{"formula": "double perovskite TaLuSr2O6", "xc": "DFT-HSE06", "cell volume (Z = 2) [Å³]": 275.6, "volume per atom [Å³]": 13.78}
{"formula": "NiCuCo10", "sg": "Cm, No. 8", "xc": "PET-OMat-S (machine-learned potential)", "cell volume V [Å³]": 261.2, "number of formula units Z": 2}
{"formula": "Sc3AsTe3", "sg": "Pm-3m", "xc": "r²SCAN+rVV10", "unit cell volume (Z = 1) [Å³]": 185.2, "volume per atom [Å³]": 26.45}
{"formula": "Ca2La4Sn2CN", "sg": "I4/mmm", "xc": "HISS", "volume of the conventional unit cell [Å³]": 530.0, "number of formula units Z": 2}
{"formula": "Sn2TlCsCl6", "sg": "P4/mmm, No. 123", "xc": "DFT-PBEsol", "unit cell volume (10 atoms) [Å³]": 328.5}
{"formula": "CsCl-type thallium chloride", "xc": "DFT-PBEsol", "unit cell volume (2 atoms) [Å³]": 53.46}
{"formula": "WBe4N4", "sg": "R3m, No. 160", "xc": "DFT-r2SCAN", "cell volume V (hexagonal axes) [Å³]": 208.4, "number of formula units Z": 3}
{"formula": "Bi5Sn2Sr4", "sg": "P2/m, No. 10", "xc": "r²SCAN+SOC", "volume of the conventional unit cell [Å³]": 386.4, "number of atoms in the cell": 11}
{"formula": "Bi6Ni2I3", "sg": "Imm2, No. 44", "xc": "r²SCAN+rVV10", "cell volume (22 atoms) [Å³]": 763.8, "volume per atom [Å³]": 34.72}
{"formula": "CdHgSSe", "sg": "P3m1, No. 156", "xc": "Stillinger-Weber (force field)", "unit cell volume [Å³]": 105.5, "number of formula units Z": 1}
{"formula": "AgBS2", "sg": "I-42d", "xc": "HSEsol", "cell volume V (16 atoms) [Å³]": 250.6, "volume per atom [Å³]": 15.66}
{"formula": "CuSrGe2Si", "sg": "I4mm, No. 107", "xc": "DFT-PBEsol", "unit-cell volume [Å³]": 187.4, "number of formula units Z": 2}
{"formula": "lithium gallium telluride (LiGaTe2)", "sg": "R3m, No. 160", "xc": "PET-OMat-S (machine-learned potential)", "unit cell volume (hexagonal axes, Z = 3) [Å³]": 369.4, "volume per atom [Å³]": 30.79}
{"formula": "Mg4Pd3Cu", "sg": "R-3m", "xc": "DFT-PBEsol", "cell volume (hexagonal axes) [Å³]": 370.9, "number of formula units Z": 3}
{"formula": "NiRhMg4", "sg": "I422, No. 97", "xc": "DFT-PBEsol", "unit-cell volume (12 atoms) [Å³]": 209.9}
{"formula": "Sn2GeSe3", "sg": "Immm, No. 71", "xc": "r²SCAN+rVV10", "unit cell volume (12 atoms) [Å³]": 301.8}
{"formula": "Zn3HgS2Se2", "sg": "Cmm2, No. 35", "xc": "MACE-MPA-0 (machine-learned potential)", "volume of the unit cell [Å³]": 376.8, "number of formula units Z": 2, "volume per atom [Å³]": 23.55}
{"formula": "Al2SrB2Se7", "sg": "R32, No. 155", "xc": "rSCAN", "cell volume V (hexagonal axes, Z = 3) [Å³]": 1125}
{"formula": "BiPbMg2Br3", "sg": "P4/mmm, No. 123", "xc": "DFT (LDA)", "volume of the unit cell (Z = 1) [Å³]": 204.2, "volume per atom [Å³]": 29.17}
{"formula": "LiPdGa2", "sg": "Fm-3m", "xc": "DFT-PBE", "volume of the unit cell (Z = 4) [Å³]": 236.8}
{"formula": "MoTaSrBaO6", "sg": "F-43m, No. 216", "xc": "DFT-r2SCAN", "cell volume V [Å³]": 538.8, "number of formula units Z": 4}
{"formula": "Al2Sc3Y3N8", "sg": "R3m, No. 160", "xc": "BEEF-vdW", "conventional cell volume (hexagonal axes) [Å³]": 575.2, "number of formula units Z": 3}
{"formula": "SnGe2SiO8", "sg": "Imm2, No. 44", "xc": "rigid-ion Morse (force field)", "unit-cell volume [Å³]": 234.5, "number of formula units Z": 2}
{"formula": "C8H10N6O5", "sg": "P21", "xc": "r²SCAN+rVV10", "cell volume V (Z = 2) [Å³]": 553.3}
{"formula": "Y8CAs3Te4", "sg": "R-3m, No. 166", "xc": "r²SCAN+rVV10", "volume of the conventional unit cell (hexagonal axes, Z = 3) [Å³]": 1228}
{"formula": "zirconium nitride (ZrN)", "sg": "P63/mmc, No. 194", "xc": "DFT-PBEsol", "unit-cell volume [Å³]": 47.13, "number of atoms in the cell": 4}
{"formula": "ordered ZrGe0.5Si0.5O4", "sg": "I-4, No. 82", "xc": "DFT-PBEsol", "volume of the conventional unit cell (24 atoms) [Å³]": 242.5}
{"formula": "TaHf2Si6", "sg": "C222, No. 21", "xc": "rSCAN", "conventional cell volume [Å³]": 278.8, "number of formula units Z": 2}
{"formula": "Al5P2AsN2", "sg": "I-4m2, No. 119", "xc": "DFT-r2SCAN", "unit-cell volume [Å³]": 321.2, "number of atoms in the cell": 20, "volume per atom [Å³]": 16.06}
{"formula": "Nd4InSbS9", "sg": "P43212", "xc": "RPBE", "volume of the conventional unit cell (Z = 8) [Å³]": 3076}
{"formula": "rock-salt SrO", "sg": "Fm-3m", "xc": "DFT-PBE", "unit cell volume [Å³]": 140.2, "number of formula units Z": 4}
{"formula": "Sc2PCl3", "sg": "P4/mmm, No. 123", "xc": "revPBE", "cell volume [Å³]": 141.0, "number of atoms in the cell": 6}